First-principles data

| formula | space group | functional | remark | result |
|---|---|---|---|---|
| Ge7C | P-43m | GGA-PBE | - | conventional cell volume 165.1 Å³; number of formula units Z 1 |
| Al | Fm-3m | r²SCAN | - | conventional cell volume 63.84 Å³; number of atoms in the cell 4 |
| ZnPbP2 | I-42d | rev-vdW-DF2+U | - | conventional cell volume (Z = 4) 387.8 Å³ |
| YBiThTe2 | R3m | r2SCAN+D4 | - | cell volume V (hexagonal axes) 554.0 Å³; number of atoms in the cell 15; volume per atom 36.93 Å³ |
| Pd4InGaAl4 | C2/m | CHGNet 0.3.0 (machine-learned potential) | doubtful: it relaxed to a cell whose proportions differ from the given one's by over 8% | unit cell volume 344.7 Å³; number of formula units Z 2 |
| Ca2Pt2SiGe5 | Amm2 | GGA-PBEsol | - | cell volume V 383.5 Å³; number of formula units Z 2; volume per atom 19.17 Å³ |
| PdPtAg | Imm2 | r²SCAN | - | unit-cell volume 94.38 Å³; number of atoms in the cell 6 |
| Be2CdZnTe4 | P3m1 | HISS+SOC | - | conventional cell volume 214.3 Å³; number of atoms in the cell 8 |
| K6TlP3 | P1 | r2SCAN+rVV10 | - | volume of the conventional unit cell 320.7 Å³; number of atoms in the cell 10 |
| C6H2O2N4Se9S2 | C2 | HSE06+D3 | - | unit cell volume 921.5 Å³; number of formula units Z 2; volume per atom 18.43 Å³ |
| Ge2CTe6 | C222 | GGA-PBEsol | - | volume of the conventional unit cell 687.5 Å³; number of formula units Z 2 |
| Ni2CuSi | I4/mmm | HSE | - | volume of the conventional unit cell (Z = 2) 86.34 Å³; volume per atom 10.79 Å³ |
| TiGeO4 | Cmmm | r²SCAN | - | volume of the conventional unit cell (12 atoms) 118.6 Å³ |
| K3RbZnP2 | R3m | GGA-PBEsol | - | volume of the unit cell (hexagonal axes, 21 atoms) 721.5 Å³; volume per atom 34.36 Å³ |
| Ag2HgSiTeSe3 | Pmn21 | r2SCANh+SOC | - | volume of the conventional unit cell 430.0 Å³; number of formula units Z 2; volume per atom 26.88 Å³ |
| SnGeSe4 | P-421m | MACE-MPA-0+D3(BJ) (machine-learned potential) | - | unit cell volume 303.0 Å³; number of formula units Z 2 |
| FeCo2Ga3 | P4/mmm | HSE | doubtful: the cell isn't fully relaxed | cell volume V (6 atoms) 77.61 Å³ |
| Na2Li2IrO4 | C2/m | r²SCAN | - | unit cell volume (Z = 2) 200.5 Å³; volume per atom 11.14 Å³ |
| YTlSe2 | P63/mmc | r²SCAN | - | volume of the unit cell (Z = 2) 233.1 Å³; volume per atom 29.13 Å³ |
| zinc metastannate | R32 | rigid-ion Morse (force field) | - | unit-cell volume (hexagonal axes) 334.3 Å³; number of atoms in the cell 30 |
| Ca20PbHgSn6As6Se18 | P31m | r2SCAN+rVV10 | - | unit cell volume 1388 Å³; number of formula units Z 1 |
| NaAlSnSe4 | I-4 | r²SCAN | - | volume of the conventional unit cell 414.9 Å³; number of atoms in the cell 14 |
| KAlSTe | Pmm2 | PET-OMAD-S (machine-learned potential) | - | cell volume 125.9 Å³; number of atoms in the cell 4; volume per atom 31.48 Å³ |
| Na2MgTiTe4 | P2/m | r²SCAN | - | unit cell volume (8 atoms) 222.8 Å³ |